Q: What does rev-vdW-DF2 give for tetragonal Mn₂CrSe₄ (space group P4̄2m, #111) (remark: doubtful: the run may have ended in a false, metastable or unconverged electronic or spin state)?
A: The unit cell volume is 167.6 Å³, the number of formula units Z is 1 and the volume per atom is 23.94 Å³.

Q: What does MACE-MPA-0 (machine-learned potential) give for monoclinic Tl₂Te₅ (space group C2/m, #12)?
A: The unit cell volume is 510.2 Å³ and the number of atoms in the cell is 14.

Q: What does r²SCAN give for Cd3ZnO4 (space group R-3m)?
A: The cell volume (hexagonal axes) is 291.8 Å³ and the number of formula units Z is 3.

Task: estimate the r²SCAN result for rhombohedral Cd₄Zn₃S₅Te₂ (space group R3m, #160).
Answer: volume of the unit cell (hexagonal axes) 1063 Å³, number of formula units Z 3 and volume per atom 25.30 Å³

Task: estimate the revTPSS result for tetragonal LiBr₂F (space group P4/mmm, #123).
Answer: conventional cell volume 89.21 Å³, number of atoms in the cell 4 and volume per atom 22.30 Å³

Task: estimate the GGA-PBEsol result for NaB6 (space group Pm-3m).
Answer: unit cell volume (Z = 1) 71.40 Å³ and volume per atom 10.20 Å³

Q: What does SCAN+rVV10 give for TaPdRhAl (space group I4/mmm)?
A: The volume of the unit cell (16 atoms) is 229.1 Å³.

Q: What does vdW-DF2 give for cubic CuO₂ (space group Fd3̄m, #227) (remark: doubtful)?
A: The unit-cell volume (Z = 16) is 597.7 Å³.

Q: What does r²SCAN give for trigonal Ta₂W₄CN₅ (space group P3m1, #156)?
A: The volume of the unit cell is 125.0 Å³ and the number of atoms in the cell is 12.

Q: What does MACE-MPA-0+D3(BJ) (machine-learned potential) give for monoclinic Zr₃GeO₈ (space group C2/m, #12)?
A: The unit-cell volume (Z = 2) is 292.3 Å³.

Task: estimate the r²SCAN result for tetragonal ScCoSn₄ (space group I4/mcm, #140).
Answer: unit-cell volume 522.2 Å³ and number of atoms in the cell 24

Task: estimate the DFT-LDA result for monoclinic AlTe (space group C2/m, #12).
Answer: volume of the conventional unit cell 240.5 Å³ and number of formula units Z 4

Q: What does GGA-PBEsol give for tetragonal Cu (space group I4/mmm, #139)?
A: The unit cell volume (2 atoms) is 23.01 Å³.

Task: estimate the r2SCAN+rVV10 result for triclinic Ba₁₁Nb₆S₂₈ (space group P1, #1).
Answer: unit-cell volume 1146 Å³ and number of formula units Z 1

Task: estimate the rigid-ion Morse (force field) result for BaSrCaMgGe2O8 (space group P3m1).
Answer: volume of the unit cell 196.1 Å³ and number of formula units Z 1

Q: What does PET-OMAD-S (machine-learned potential) give for orthorhombic V₅B₆ (space group Cmmm, #65)?
A: The unit cell volume (Z = 2) is 187.6 Å³ and the volume per atom is 8.527 Å³.

Q: What does DFT-LDA give for tetragonal V₂Ni₁₀AsP (space group I4/mmm, #139)?
A: The unit cell volume is 312.2 Å³ and the number of formula units Z is 2.

Q: What does r2SCAN+U give for monoclinic Cs₃Fe₂O₅ (space group C2, #5)?
A: The cell volume (20 atoms) is 408.6 Å³.

Q: What does GGA-PBEsol give for orthorhombic La₄Mn₃FeSi₄ (space group Pmm2, #25)?
A: The cell volume V (Z = 1) is 236.2 Å³.

Q: What does AM05 give for beta-AlGaO3 (space group C2/m)?
A: The cell volume V is 204.2 Å³, the number of formula units Z is 4 and the volume per atom is 10.21 Å³.

Q: What does MACE-MPA-0 (machine-learned potential) give for Lu6Al2O (space group Fm-3m)?
A: The cell volume V is 813.9 Å³, the number of atoms in the cell is 36 and the volume per atom is 22.61 Å³.

Q: What does r²SCAN give for trigonal AlB₂Sb₃ (space group P3m1, #156)?
A: The unit cell volume (6 atoms) is 130.1 Å³ and the volume per atom is 21.68 Å³.

Q: What does GGA-PBEsol give for orthorhombic HfNiGeSi (space group Pmn2₁, #31)?
A: The cell volume is 118.0 Å³ and the number of atoms in the cell is 8.

Task: estimate the rev-vdW-DF2 result for Ti5Se6 (space group R-3m).
Answer: cell volume (hexagonal axes) 627.4 Å³ and number of formula units Z 3

Task: estimate the DFT-LDA result for tetragonal WP (space group I4₁md, #109).
Answer: cell volume V 113.3 Å³ and number of atoms in the cell 8

Q: What does GGA-PBE give for GaC (space group P63/mmc) (remark: doubtful)?
A: The cell volume (Z = 2) is 51.06 Å³ and the volume per atom is 12.77 Å³.

Q: What does r²SCAN give for tetragonal YCr₄C₄ (space group I4/m, #87)?
A: The unit cell volume is 194.4 Å³ and the number of atoms in the cell is 18.

Task: estimate the r²SCAN result for beta-quartz GeO2 (space group P6222).
Answer: unit cell volume 147.8 Å³, number of formula units Z 3 and volume per atom 16.42 Å³

Task: estimate the r²SCAN result for hexagonal SrAgSi (space group P6̄m2, #187).
Answer: conventional cell volume (3 atoms) 75.33 Å³ and volume per atom 25.11 Å³

Q: What does r²SCAN give for BaPaNi2P2 (space group P-3m1)?
A: The unit cell volume is 116.0 Å³, the number of atoms in the cell is 6 and the volume per atom is 19.34 Å³.

Q: What does DFT-LDA give for trigonal Cu₂SSe (space group P3m1, #156)?
A: The cell volume V is 209.2 Å³ and the number of formula units Z is 3.

Q: What does SevenNet-l3i5 (machine-learned potential) give for monoclinic In₃AlGaN₂As₃ (space group Cm, #8)?
A: The cell volume is 409.6 Å³, the number of atoms in the cell is 20 and the volume per atom is 20.48 Å³.